Simulation summary

We ran DFT (PBEsol) on MgAg₂SiS₄ (I4̄2m) and found that its unit cell volume (16 atoms) is 337.4 Å³.
When Ca₃AsTaO₇ (I4mm) is calculated with PBE+D3(BJ), the volume of the unit cell (24 atoms) is 328.1 Å³.
When NiCu4Ag2In2 (C2/m) is calculated with DFT (PBEsol), the unit cell volume is 259.7 Å³ and the number of formula units Z is 2.
When Mo₁₀Ge₃Si₃ (Fmm2) is calculated with PET-OMat-S (machine-learned potential), the volume of the unit cell is 950.9 Å³ and the number of formula units Z is 4.
We ran optB86b-vdW on D024 ZrPd3 (P63/mmc) and found that its unit-cell volume is 255.4 Å³ and its number of formula units Z is 4.
We ran r2SCAN+rVV10 on Zn₅Se₄S (R3m) and found that its cell volume V (hexagonal axes) is 655.5 Å³ and its number of formula units Z is 3.
When CsLuSeTe (R3m) is calculated with DFT (r2SCAN), the volume of the unit cell (hexagonal axes, Z = 3) is 418.7 Å³.
When Zr₈TaW (P1̄) is calculated with DFT (PBEsol), the volume of the unit cell (Z = 1) is 209.1 Å³.
When Cs₃RbPb₂Sn₂ (P23) is calculated with r2SCAN+rVV10, the unit-cell volume is 3034 Å³, the number of formula units Z is 8 and the volume per atom is 47.41 Å³.
We ran DFT (r2SCAN) on HoRhIn₅ (P4/mmm) and found that its volume of the unit cell (7 atoms) is 158.2 Å³.
We ran DFT (r2SCAN) on Ca₃GeO (Imma) and found that its cell volume is 417.0 Å³ and its number of formula units Z is 4.
When Ta₂Pd₃ (Pmmm) is calculated with DFT (r2SCAN), the unit-cell volume is 318.0 Å³ and the number of formula units Z is 4.
When Cu₃NbS₄ (copper niobium sulfide) (I4̄2m) is calculated with DFT (r2SCAN), the cell volume V is 298.9 Å³, the number of atoms in the cell is 16 and the volume per atom is 18.68 Å³.
When antifluorite Rb2Te (Fm-3m) is calculated with r2SCAN+rVV10, the volume of the unit cell (12 atoms) is 608.9 Å³ and the volume per atom is 50.74 Å³.
When γ-titanium aluminide (P4/mmm) is calculated with DFT (r2SCAN), the cell volume V (Z = 1) is 32.18 Å³.
We ran MACE-MPA-0 (machine-learned potential) on Ta2Ru6AlZn3 (I4mm) and found that its volume of the conventional unit cell is 350.9 Å³ and its number of formula units Z is 2.
We ran DFT (r2SCAN) on LiCdInCl₆ (P3̄1c) and found that its unit cell volume (Z = 2) is 413.1 Å³.
We ran r2SCAN+rVV10 on Sr₂CuO₂ICl (I4mm) and found that its volume of the conventional unit cell is 282.0 Å³, its number of formula units Z is 2 and its volume per atom is 20.14 Å³.
When ζ′-Au₅Sn is calculated with DFT (PBEsol), the unit cell volume (hexagonal axes) is 321.8 Å³ and the number of atoms in the cell is 18.
When ScPb (Pnma) is calculated with r2SCAN+SOC, the cell volume V is 201.0 Å³ and the number of formula units Z is 4.
We ran CHGNet 0.3.0 (machine-learned potential) on L12 FePt₃ (Pm3̄m) (remark: not the ground state) and found that its unit cell volume is 58.99 Å³ and its number of formula units Z is 1.
When HgPuV₂O₈ (C2/m) is calculated with DFT (r2SCAN), the volume of the unit cell is 404.9 Å³ and the number of formula units Z is 2.
We ran DFT (PBE) on Cu₃TaSe₄ (copper tantalum selenide) (P4̄3m) and found that its unit cell volume is 189.3 Å³, its number of atoms in the cell is 8 and its volume per atom is 23.67 Å³.
We ran DFT (PBEsol) on Cs₂SnPbBr₆ (P4/mmm) and found that its volume of the conventional unit cell is 393.5 Å³ and its number of atoms in the cell is 10.
When Ta₂RuSi₂ (P4/mbm) is calculated with TM, the cell volume V is 148.4 Å³, the number of formula units Z is 2 and the volume per atom is 14.84 Å³.
When Zr₂Rh₃Pd₃ (Pmmm) is calculated with DFT (r2SCAN), the volume of the unit cell (8 atoms) is 124.6 Å³.
When TiCo4Cu (F-43m) is calculated with r2SCAN-L (remark: doubtful), the unit cell volume is 286.9 Å³, the number of formula units Z is 4 and the volume per atom is 11.96 Å³.
We ran DFT (PBEsol) on TcPt3O6 (Cmmm) and found that its unit cell volume (20 atoms) is 223.3 Å³.
When Fe₇Ge (Im3̄m) is calculated with DFT (r2SCAN), the unit cell volume is 190.9 Å³ and the number of formula units Z is 2.
When AgBeAs (P63/mmc) is calculated with PET-MAD-S 1.6 (machine-learned potential), the unit cell volume is 103.0 Å³, the number of formula units Z is 2 and the volume per atom is 17.17 Å³.
When IrCuHgGa (I-4m2) is calculated with DFT (r2SCAN), the cell volume V is 121.8 Å³, the number of formula units Z is 2 and the volume per atom is 15.22 Å³.
We ran MACE-MPA-0 (machine-learned potential) on LaAlY2O6 (P3m1) and found that its cell volume is 133.2 Å³ and its number of atoms in the cell is 10.